Computed values

compound  space group  theory  result
Br6Ca2Sr  C2/m  r2SCAN+rVV10 shifted to the HSE06 gap  n(589 nm) at 40° from c 1.77; refractive index for 589 nm light polarised parallel to the b-axis 1.80; refractive index for 589 nm light polarised at an angle of 45° to the a-axis 1.80
F6HSnTl  P1  r2SCAN  DOS effective mass md* of the conduction band 0.83 m_e; effective density of states in the conduction band at 300 K 1.9e+19 per cm³; splitting between the lowest and second-lowest conduction bands 2.40 eV; mh 4.0 m_e; m*_DOS,h 8.3 m_e; Nv at 300 K 6e+20 per cm³